DFT results

Task: estimate the r²SCAN+SOC result for holes in Cu2CdSiTe2S2 [Fmm2] (remark: The undoped crystal's own electrons and holes change the coefficient by 10 μV/K or more up to 10¹⁸ per cm³ at 600 K and up to 10¹⁹ at 900 K, and the second set's often at heavier doping and lower temperature too. Those values, of which some even have their sign reversed, hang on the gap, and on giving electrons and holes the same relaxation time. r2SCAN usually makes a gap too narrow. HSE06 gives these bands a gap of 1.14 eV).
Answer: peak thermoelectric power factor per relaxation time at 300 K 20 ×10¹⁰ W/(m K² s), peak thermoelectric power factor per relaxation time at 600 K 43 ×10¹⁰ W/(m K² s) and peak thermoelectric power factor per relaxation time at 900 K 58 ×10¹⁰ W/(m K² s)

Task: estimate the DFT-PBEsol result for beryllium diphosphide [P21/c] (external pressure of 10 GPa) (remark: doubtful).
Answer: m_e* 0.40 mₑ

Q: What does DFT-r2SCAN give for La2Cu2Ge3 [Cmcm]?
A: The cell volume per atom is 20.5 A^3/atom.

Q: What does DFT-r2SCAN give for Cu2InS4Sn [I-42m]?
A: The absorption cross section per unit volume of a small sphere in water from 400 to 700 nm is 8.0 μm²/μm³ and the absorption cross section per unit volume of a small sphere in water from 700 to 1350 nm is 5.0 μm²/μm³.

Q: What does DFT-PBEsol give for CoPt2W [I4/mmm] (AFM, alternating (101) planes)?
A: The highest spin magnetic moment among all atomic sites is 0.640 μ_B and the energy relative to the ferromagnetically initialized state is 0.22 meV per Co atom.

Q: What does r²SCAN+rVV10 with HSE06 band edges give for an O-on-N antisite defect in CdCON2H4Cl2 [P-1] (chemical potentials from equilibrium with the compound's decomposition products, position 2i, (x, y, z) = (0.23, 0.84, 0.42))?
A: The formation energy with the Fermi level at midgap is 1.13 eV.

Task: estimate the r²SCAN+rVV10 shifted to the HSE06 gap result for C10H13BiCl2O2 [P-1].
Answer: n (λ = 589 nm, E at 43° to a) 1.79, index of refraction at 53° to the b-axis for a wavelength of 589 nm 1.90 and 589 nm refractive index for polarization 38° off the c-axis 1.91

Task: estimate the DFT-r2SCAN result for Al2FeTi2 [I41/amd].
Answer: Curie temperature 13 K, mean-field ordering temperature 20 K, Curie-Weiss temperature θ_CW 20 K and total magnon bandwidth W_mag 36 meV

Task: estimate the DFT-r2SCAN result for B2 AuLu.
Answer: formation energy from the elements -0.92 eV per atom

Q: What does r²SCAN+rVV10 give for non-crystalline Si-Y-O (cation ratio Si:Y = 65:35) (remark: a learned potential made the glass)?
A: The mass density (ρ) is 3.449 g/cm³, the Young's modulus E is 89.571 GPa, the avg. CN of cations is 4.923, the mean bond length is 1.959 Å and the per-atom formation energy is -3.276 eV per atom.

Task: estimate the DFT-r2SCAN result for amorphous cobalt-iron-hafnium-boron (47 at.% Co, 13 at.% Fe, 13 at.% Hf and 27 at.% B) (remark: a learned potential made the glass).
Answer: harmonic lattice specific heat C_V at 100 K 0.180 J g⁻¹ K⁻¹, harmonic lattice specific heat C_V at 150 K 0.250 J g⁻¹ K⁻¹, harmonic lattice specific heat C_V at 200 K 0.295 J g⁻¹ K⁻¹, harmonic lattice specific heat C_V at 250 K 0.324 J g⁻¹ K⁻¹, harmonic lattice specific heat C_V at 300 K 0.344 J g⁻¹ K⁻¹ and harmonic lattice specific heat C_V at 400 K 0.368 J g⁻¹ K⁻¹

Task: estimate the r²SCAN+rVV10 result for Fr2Po3Sn [C2/m].
Answer: E above hull 28 meV/atom, calculated density 6.70 g/cm³ and formation energy per atom including spin-orbit coupling -0.640 eV per atom